DFT results

Mn-Ga compound Mn2Ga3 [No. 83], face: (0 0 1) by DFT (r2SCAN) → average surface energy γ_avg of the Wulff particle 0.91 J m⁻², flatness of the equilibrium crystal shape 1, degree of elongation of the equilibrium particle shape 1.03, Wadell sphericity of the Wulff polyhedron 0.88, energy of formation of a 5 nm nanocrystal -0.064 eV atom⁻¹, area fraction of {001} facets in the Wulff shape 0.0 %
Cu3S8 [R-3] by r2SCAN+rVV10 → average surface energy γ_avg of the Wulff particle 0.36 J m⁻², proportion of the equilibrium particle surface occupied by the dominant facet type 56 %, flatness of the equilibrium crystal shape 1, degree of elongation of the equilibrium particle shape 1.39, Wadell sphericity of the Wulff polyhedron 0.88, energy of formation of a 5 nm nanocrystal -0.043 eV atom⁻¹
potassium strontium nickel germanide KSr2Ni5Ge5 [No. 129] by r2SCAN+rVV10 → average surface energy γ_avg of the Wulff particle 0.31 J m⁻², proportion of the equilibrium particle surface occupied by the dominant facet type 81 %, flatness of the equilibrium crystal shape 8.77, degree of elongation of the equilibrium particle shape 1
cadmium sulfide CdS [No. 12] by r2SCAN+rVV10 → average surface energy γ_avg of the Wulff particle 0.43 J m⁻², proportion of the equilibrium particle surface occupied by the dominant facet type 37 %, flatness of the equilibrium crystal shape 1.2, degree of elongation of the equilibrium particle shape 1.19, Wadell sphericity of the Wulff polyhedron 0.86, energy of formation of a 5 nm nanocrystal -0.612 eV atom⁻¹
lithium vanadium phosphide LiVP [No. 129] by DFT (r2SCAN) → average surface energy γ_avg of the Wulff particle 0.90 J m⁻², proportion of the equilibrium particle surface occupied by the dominant facet type 57 %, flatness of the equilibrium crystal shape 3, degree of elongation of the equilibrium particle shape 1, Wadell sphericity of the Wulff polyhedron 0.77, energy of formation of a 5 nm nanocrystal -0.660 eV atom⁻¹